- N2NaTa (R-3m, no. 166): DFT-PBEsol conventional cell volume (hexagonal axes, 12 atoms) 141.2 Å³
- AlF6LiMg (P2, no. 3): DFT-r2SCAN unit cell volume 173.9 Å³, number of atoms in the cell 18
- CuIn5Pd6 (Immm, no. 71): DFT-r2SCAN unit cell volume 401.8 Å³, number of formula units Z 2
- BiCsRbTl (Imm2, no. 44): DFT-PBEsol volume of the conventional unit cell (Z = 2) 343.7 Å³
- BaGe2PdSi (I4mm, no. 107): PET-OMat-S (machine-learned potential) unit cell volume 215.7 Å³, number of formula units Z 2
- BaBi2Mn2O8 (R-3): PBE+U unit cell volume (hexagonal axes) 708.2 Å³, number of atoms in the cell 39
- cubic Laves phase Ir2Sr: DFT-r2SCAN cell volume 456.2 Å³, number of atoms in the cell 24, volume per atom 19.01 Å³
- La2Se5Sn (Pbam, no. 55): r2SCAN+rVV10 volume of the conventional unit cell 408.3 Å³, number of formula units Z 2
- SrCu2O2 (I41/amd): DFT-r2SCAN unit cell volume 292.0 Å³, number of formula units Z 4
- GeO4Sn (P-3m1, no. 164): rVV10 cell volume 75.49 Å³, number of formula units Z 1
- YSc4AlN6 (P3m1): TPSSh cell volume 137.0 Å³, number of formula units Z 1, volume per atom 11.42 Å³
- N2TiV (P63/mmc, no. 194): DFT-r2SCAN cell volume V (Z = 2) 72.96 Å³